First-principles data

[M06-2X] trigonal Mg6STe5 in P3m1, #156: calculated bandgap = 4.75 eV